Computed values

With HSE06, we obtain for a H interstitial defect (H_i) in m-hafnium(IV) oxide a (+/-) transition level above the valence band of 4.05 eV and a (+/-) transition level below the conduction band of 1.63 eV.
With HSE03, we obtain for Al3PtRu2 (Cmmm, orthorhombic) (at p = 4.5 GPa) a D(E) averaged from about 0.2 eV below to about 0.2 eV above E_F of 0.160 states/eV per atom.
With r²SCAN+U, we obtain for Al4Cr2O9 (P-3c1) (at 300 K) a cubic force at classical thermal amplitudes (% of harmonic) of 11, a percent 4-phonon contribution to τ⁻¹ of heat-carrying phonons of 2 and a percentage of lattice thermal conductivity from wave-like tunnelling of 3.
Calculations on Ta2RhZn (R-3m) (no spin) with r2SCAN yield a crystallographic density D_x of 13.80 g cm⁻³, an E_coh per atom of 5.86 eV atom⁻¹ and a density of states at the Fermi level of 0.897 per eV per atom.
Calculations on Br4Cl3Nb3Te (P3m1, trigonal) with r²SCAN+rVV10 shifted to the HSE06 gap yield an ordinary refractive index at 589 nm of 2.41 and a n (E ∥ c, λ = 589 nm) of 2.69.
Calculations on Ag3As2K3 (R-3m, rhombohedral) with r²SCAN + SOC yield a σ_a/τ (undoped, 600 K) of 3.2e-05 ×10¹⁸ per Ω m s, a σ_a/τ (undoped, 900 K) of 0.0041 ×10¹⁸ per Ω m s and an intrinsic c-axis conductivity per unit relaxation time (σ_c/τ) at T = 900 K of 0.00093 ×10¹⁸ per Ω m s.
With r²SCAN+rVV10, we obtain for Ni2Sc3 (P4/mbm, tetragonal) a spin polarization of the current (negative for minority spin) of 0.00 %, a Fermi velocity (RMS average) of 2.49 10⁵ m/s, an ω_p,min over all directions of 2.22 eV, a ρλ of 19.2 10⁻¹⁶ Ω m², a ρλ along the best axis of 12.8 10⁻¹⁶ Ω m² and a ρλ figure of merit along the least favorable axis of 25.6 10⁻¹⁶ Ω m².
Calculations on GePtS (Pca2_1, orthorhombic) with HSE06 + SOC yield a Seebeck coefficient S of the undoped material at 900 K of -204 uV/K.
With r2SCAN, we obtain for Al4GePd (I4_1/amd, tetragonal) a number of 4p electrons per germanium atom in filled states of 3.2 and a centroid of the occupied Ge 4p PDOS (E_F = 0) of -4.26 eV.
With r²SCAN, from the Fermi surface, we obtain for Ca2Cu15Li2 (R-3m, rhombohedral) an average plasma frequency of 5.31 eV.
Calculations on Cd3SSe2 (Cc, monoclinic) with perturbation theory (r²SCAN) yield an ε_∞ used in AMSET of 6.2.
Calculations on F6HfV (C2/m, monoclinic) with r²SCAN+U yield an electron band mass of 1.60 m0.
With r²SCAN+rVV10, we obtain for Br3Pa (P-1, triclinic) an exfoliation energy of 11.9 meV/Å², an exfoliation energy of 61 meV per atom, an exfoliation energy for a more favorable stacking order of 12.2 meV/Å² and an IE (monolayer) of 4.48 eV.
With r2SCAN, we obtain for LaPt2Sb2 (P2_1/m, monoclinic) a plasma frequency of 3.49 eV, a √⟨v_F²⟩ of 5.62 ×10⁵ m/s, a figure of merit ρ_0λ of 24.3 ×10⁻¹⁶ Ω m², a minimum plasma frequency of 2.59 eV, a maximum Drude plasma frequency of 4.34 eV and a product of resistivity and electron mean free path along the most favourable axis of 16.0 ×10⁻¹⁶ Ω m².
Calculations on HfO8Zr3 (I-42m, tetragonal) with r2SCAN yield a bulk modulus B of 190 GPa.
Calculations on a neutral Cr vacancy (VCr) (14-fold site) in Cr5Mo4 (I4/mmm, tetragonal) (periodic cell with 27 atoms) with r2SCAN yield a D(E) averaged from about 0.4 eV below to about 0.4 eV above E_F of 0.737 states/eV per atom.
With r²SCAN+rVV10 and r²SCAN, we obtain for GeKS4Y (P2_1, monoclinic) a longitudinal piezoelectric e constant maximised over direction of 0.27 C/m2, a max. longitudinal piezo coefficient d of 3.8 pC/N, a maximum shear piezoelectric charge constant of 7.6 pC/N, a hydrostatic d coefficient magnitude of 1.1 pC/N, a longitudinal g_max of 50.6 mV m/N and a highest thickness coupling coefficient k_t² of 1.0 %.
With r2SCAN, we obtain for Pd2ScSi (Pnma, orthorhombic) a ρλ figure of merit along the worst transport axis of 35.8 ×10⁻¹⁶ Ω m².
With ensemble Monte Carlo (on r²SCAN's valleys corrected by HSE06), we obtain for monoclinic zirconium(IV) oxide (P2_1/c, monoclinic) a MC-simulated electron mobility μ_n along the applied field at T = 600 K of 5 cm2/V·s, an average carrier energy for electrons at 600 K under a 100 kV/cm applied field of 0.092 eV, a transient electron drift velocity averaged over the initial 50 nm at 100 kV/cm and 600 K of 0.05 10⁷ cm/s and a drift velocity of electrons at 600 K in an electric field of 100 kV/cm of 0.05 10⁷ cm/s.
Calculations on Ac2AgO8Os (P-1, triclinic) with r2SCAN yield a plasma frequency of 2.00 eV, a √⟨v_F²⟩ of 3.36 ×10⁵ m/s, a figure of merit ρ_0λ of 44.1 ×10⁻¹⁶ Ω m², a minimum plasma frequency of 0.83 eV, a maximum Drude plasma frequency of 3.26 eV and a product of resistivity and electron mean free path along the most favourable axis of 17.6 ×10⁻¹⁶ Ω m².
Calculations on HfS4Se4Sn3 (P3m1, trigonal) with HSE06+D3(BJ) (remark: doubtful) yield a reciprocal of the direction-averaged inverse hole effective mass of 0.718 m0.
Calculations on non-crystalline Sb43Se26Ge24Te7 with r²SCAN+rVV10 (remark: a learned potential made the glass) yield a mass density ρ_m of 5.55 g cm⁻³.
Calculations on C12H34Cl6O14Tb2 (P-1, triclinic) with r²SCAN+rVV10 yield a volume of 9 A^3/atom.
With r²SCAN+rVV10, we obtain for C15H13ClN2O3 (P-1, triclinic) a principal EFG component V_zz at the Cl site of 35.4 ×10²¹ V/m², an asymmetry parameter of the electric field gradient at Cl of 0.13, a Cl NQCC (absolute value) of 70.0 MHz and a highest ν_NQR(Cl) of 35.1 MHz.
Calculations on O12V2Y5 (C2/m, monoclinic) with r²SCAN+U yield an average spin moment per V atom including induced moments of 0.50 Bohr magnetons.
Calculations on Ag2Cr2AsS6 (C2/m) with r2SCAN yield a Néel temperature of 580 K, a mean-field estimate of the ordering temperature of 1050 K, a T_CW of 1050 K and a bandwidth of spin-wave excitations of 323 meV.
Calculations on α-NiS (P63/mmc) with r²SCAN+D3 (remark: D3 may have made this false) yield a bulk modulus B of 118 GPa. Measurements on NiS (P63/mmc) find a bulk modulus of 156 GPa (NiAs type, diamond-anvil powder XRD).
Calculations on Au2BiTb5 (I4/mcm, tetragonal) with r2SCAN yield a real part of the dielectric function at 633 nm of -2.0 and a dielectric loss factor ε″ at 633 nm wavelength of 12.
Calculations on the (10-10) surface of AgZnScF6 (P-31c) (ending in Zn (out of ZnSc) over half a plane of F, half a plane of F, Sc (out of ZnSc) and Ag2F4, from the bulk band edges) with r2SCAN yield a surface ionization potential (IP) of 5.5 eV.
Calculations on AuMn2 (I4/mmm, tetragonal) with OFR2 yield a formation energy from the elements of -0.1 eV atom⁻¹.
With LDA, we obtain for BGa5InSb7 (R3m, rhombohedral) a formation energy from the elements of 0.0 eV atom⁻¹.
Calculations on Laves phase Bi2Cs (Fd-3m, cubic) with r²SCAN+rVV10 yield a crystallographic density D_x of 8.07 g cm⁻³ and an E_coh per atom of 2.38 eV atom⁻¹.